Calculated properties

1. AlO₃Sc perovskite: the RPA on formation and cohesion (on r2SCAN's orbitals) formation energy from exact exchange plus RPA correlation (EXX+RPA) -3.62 eV per atom, RPA cohesive energy 6.53 eV per atom